* monoclinic HgAg2GeS4 (Pc, No. 7), La at the Hg position (La_Hg): r2SCAN with HSE06 band edges trap level E_t − E_v (+1/0) 1.52 eV, trap depth E_c − E_t (+1/0) 0.01 eV
* orthorhombic AlMnF7 (C222_1, No. 20): r2SCAN+U K_0 41 GPa
* orthorhombic ThNd2S5 (Pnma, No. 62): DFT (r2SCAN) energy offset between the first and second valence bands 0.00 eV
* triclinic C30H22F10N2O4 (P-1, No. 2): r2SCAN+rVV10 energy above the hull (EAH) 320 meV/atom, cohesive energy 5.04 eV atom⁻¹, ρ_calc 1.67 g/cm³
* graphite (C) (P63/mmc): r2SCAN+rVV10 dν/dP of the highest-wavenumber mode 6.6 cm-1/GPa, mode Grüneisen parameter γ of the highest optical phonon 0.16, minimum of −∂ln ω_i/∂ln V over modes with ω_i ≥ 50 cm-1 -0.05, B_0 38 GPa [experiment: bulk modulus 33.8 GPa (graphite, 298 K, X-ray compression)]
* rhombohedral Sc7FeCl12 (R-3, No. 148): DFT (r2SCAN) in-plane (ab) hole effective mass 3.8 m₀, c-axis hole effective mass 2.4 m₀
* CuMnIn2Te4 (I-42m): r2SCAN+rVV10 C11 49.4 GPa, C12 32.1 GPa, C13 35.1 GPa, C33 48.5 GPa, C44 11.1 GPa, C66 7.6 GPa
* tetragonal Ir4La2Ge3P (P-4m2, No. 115): DFT (r2SCAN) C11 260 GPa, C12 119 GPa, C13 119 GPa, C33 256 GPa, C44 73.5 GPa, C66 60.5 GPa